{"formula": "HfZrBiAs", "sg": "P6̄m2", "xc": "r²SCAN", "mean interband ε″ (800–2500 nm)": 34}
{"formula": "LaCu2GeP", "sg": "P4/nmm", "xc": "r²SCAN", "mean interband ε″ (800–2500 nm)": 20}
{"formula": "V₃Cr₈Al", "sg": "P3m1", "xc": "r²SCAN", "mean interband ε″ (800–2500 nm)": 55}
{"formula": "Y₆CuZn₅", "sg": "Cmmm", "xc": "r²SCAN", "mean interband ε″ (800–2500 nm)": 16}
{"formula": "Hf₂TiFe₃", "sg": "P4/mmm", "xc": "r²SCAN", "mean interband ε″ (800–2500 nm)": 26}
{"formula": "Hf₄ZnAl", "sg": "C2/m", "xc": "r²SCAN", "mean interband ε″ (800–2500 nm)": 23}
{"formula": "Co₂WGa", "sg": "P4/mmm", "xc": "r²SCAN", "mean interband ε″ (800–2500 nm)": 35}
{"formula": "Sc3HfNi4", "sg": "I4/mmm", "xc": "r²SCAN", "mean interband ε″ (800–2500 nm)": 12}
{"formula": "Sc₂PdSi", "sg": "Amm2", "xc": "r²SCAN", "mean interband ε″ (800–2500 nm)": 31}
{"formula": "Ca₄Zn₂Ga", "sg": "R3̄m", "xc": "r²SCAN", "mean interband ε″ (800–2500 nm)": 41}
{"formula": "Ta₂Ni₅", "sg": "Ibam", "xc": "r²SCAN", "mean interband ε″ (800–2500 nm)": 47}
{"formula": "Ti2Zn3Ga", "sg": "Pmm2", "xc": "r²SCAN", "mean interband ε″ (800–2500 nm)": 31}
{"formula": "Ca₃ZnGa₃Ge₂", "sg": "P6̄2m", "xc": "r²SCAN", "mean interband ε″ (800–2500 nm)": 27}
{"formula": "Co₄Au₂Si₇", "sg": "C2/m", "xc": "r²SCAN", "mean interband ε″ (800–2500 nm)": 23}
{"formula": "Ru₂Zn₆Ge", "sg": "C2/m", "xc": "r²SCAN", "mean interband ε″ (800–2500 nm)": 32}
{"formula": "CeEuN₂", "sg": "R3̄m", "xc": "r²SCAN", "mean interband ε″ (800–2500 nm)": 9.2}
{"formula": "Sc₃Ag₄Ge₂", "sg": "P6̄2m", "xc": "r²SCAN", "mean interband ε″ (800–2500 nm)": 19}
{"formula": "La₂Ru₂Ga", "sg": "C2/c", "xc": "r²SCAN", "mean interband ε″ (800–2500 nm)": 34}
{"formula": "Sc2Ni2Rh4B", "sg": "I4/mmm", "xc": "r²SCAN", "mean interband ε″ (800–2500 nm)": 29}
{"formula": "Y₃PdSi₃", "sg": "C2/m", "xc": "r²SCAN", "mean interband ε″ (800–2500 nm)": 27}
{"formula": "YPt₅Al₂", "sg": "I4/mmm", "xc": "r²SCAN", "mean interband ε″ (800–2500 nm)": 25}
{"formula": "Y₂Rh₃Ir₂B₄", "sg": "Fmmm", "xc": "r²SCAN", "mean interband ε″ (800–2500 nm)": 26}
{"formula": "Pd₄Pt₅Sn₄", "sg": "I4/m", "xc": "r²SCAN", "mean interband ε″ (800–2500 nm)": 39}
{"formula": "Co3Ir", "sg": "Cmmm", "xc": "r²SCAN", "mean interband ε″ (800–2500 nm)": 41}
{"formula": "LiCa2Si3", "sg": "Pnnm", "xc": "r²SCAN", "mean interband ε″ (800–2500 nm)": 5.7}
{"formula": "ZrPtAl", "sg": "P6̄2m", "xc": "r²SCAN", "mean interband ε″ (800–2500 nm)": 33}
{"formula": "ZrAuB", "sg": "Cmcm", "xc": "r²SCAN", "mean interband ε″ (800–2500 nm)": 21}
{"formula": "Sn₃SbAs₄", "sg": "Cmmm", "xc": "r²SCAN", "mean interband ε″ (800–2500 nm)": 28}
{"formula": "Hf₃Nb₂B₆", "sg": "Cmmm", "xc": "r²SCAN", "mean interband ε″ (800–2500 nm)": 23}
{"formula": "Zr3Bi", "sg": "P4/mmm", "xc": "r²SCAN", "mean interband ε″ (800–2500 nm)": 38}
{"formula": "ScIr₄Ga₃", "sg": "P4/mmm", "xc": "r²SCAN", "mean interband ε″ (800–2500 nm)": 28}
{"formula": "Y₃Pd₂PtSn₃", "sg": "P6̄2m", "xc": "r²SCAN", "mean interband ε″ (800–2500 nm)": 18}